Computed values

Sr2Rh4NiSb3 [#115] by PBEsol+DMFT => Sommerfeld coefficient 26.96 mJ/(mol K²)
TaFeIr2 [I-4m2] by PBEsol+DMFT (remark: not the ground state) => Sommerfeld coefficient 22.044 mJ/(mol K²)
Ta4Cr3 [#191], +1.2% axial strain in the [0001] direction by PBEsol+DMFT => Sommerfeld coefficient 14.560 mJ/(mol K²)
Y2TaNbPb2 [#115] by PBEsol+DMFT => Sommerfeld coefficient 16.110 mJ/(mol K²)
Ru4CoAl5 [#123] by PBEsol+DMFT => Sommerfeld coefficient 20.02 mJ/(mol K²)
NiAuSn2 [#59] by PBEsol+DMFT => Sommerfeld coefficient 4.296 mJ/(mol K²)
Cu7Ru [#225] by PBEsol+DMFT => Sommerfeld coefficient 14.408 mJ/(mol K²)
Ta4Mo [I4/m] by PBEsol+DMFT => Sommerfeld coefficient 13.095 mJ/(mol K²)
WVN [#10] by PBEsol+DMFT => Sommerfeld coefficient 3.801 mJ/(mol K²)
V2Al [#139] by PBEsol+DMFT => Sommerfeld coefficient 7.653 mJ/(mol K²)
ZrNiZnAl [#187] by PBEsol+DMFT => Sommerfeld coefficient 3.648 mJ/(mol K²)
WMo2O8 [#12] by PBEsol+DMFT => Sommerfeld coefficient 7.66 mJ/(mol K²)
Ba2CuO3 [#71], +2.4% axial strain in the [010] direction by PBEsol+DMFT => Sommerfeld coefficient 1.944 mJ/(mol K²)
Nb3HfCN3 [#107] by PBEsol+DMFT => Sommerfeld coefficient 9.568 mJ/(mol K²)
C11b FeAl2 by PBEsol+DMFT => Sommerfeld coefficient 0.456 mJ/(mol K²)
Nb4ZrC4 [#87] by PBEsol+DMFT => Sommerfeld coefficient 10.530 mJ/(mol K²)
VWAsP [Pmn21], (100) surface, 9.8 Å film by PBEsol+DMFT => Sommerfeld coefficient 8.220 mJ/(mol K²)
Nb2Ga [#139] by PBEsol+DMFT => Sommerfeld coefficient 8.739 mJ/(mol K²)
LuFeZn4 [#216] by PBEsol+DMFT => Sommerfeld coefficient 46.338 mJ/(mol K²)
D019 Fe3Ga [P63/mmc], -1.5% biaxial strain in the (0001) plane by PBEsol+DMFT => Sommerfeld coefficient 76.24 mJ/(mol K²)
Be4FeGe [#216] by PBEsol+DMFT => Sommerfeld coefficient 1.638 mJ/(mol K²)
TiMo3 [Fm-3m] by PBEsol+DMFT => Sommerfeld coefficient 8.484 mJ/(mol K²)
ScNi4Au [F-43m] by PBEsol+DMFT => Sommerfeld coefficient 25.626 mJ/(mol K²)
Mg2Ni3Si Laves phase, under uniaxial strain of -3% in the [0001] direction, other dimensions fixed by PBEsol+DMFT => Sommerfeld coefficient 6.078 mJ/(mol K²)
manganese ditelluride (MnTe2) [#58] by PBEsol+DMFT => Sommerfeld coefficient 53.61 mJ/(mol K²)
Hf2Nb2B3 [C2/m], -1% biaxial strain in the (001) plane by PBEsol+DMFT => Sommerfeld coefficient 6.664 mJ/(mol K²)
orthorhombic nickel monogermanide (NiGe) [#62], +3.6% shear deformation between [100] and [001] by PBEsol+DMFT => Sommerfeld coefficient 1.474 mJ/(mol K²)
Hf2Co6B [Fm-3m], -0.75% biaxial strain in the (001) plane by PBEsol+DMFT => Sommerfeld coefficient 32.211 mJ/(mol K²)
FeZr2Ga2 [P4/mbm], on the lattice of FeTi2Ga2 by PBEsol+DMFT => Sommerfeld coefficient 14.720 mJ/(mol K²)
VPtS2Se2 [#156] by PBEsol+DMFT => Sommerfeld coefficient 34.104 mJ/(mol K²)
Co3Pt [#187] by PBEsol+DMFT => Sommerfeld coefficient 81.64 mJ/(mol K²)
W2Ir3Co3 [P-6m2] by PBEsol+DMFT => Sommerfeld coefficient 28.024 mJ/(mol K²)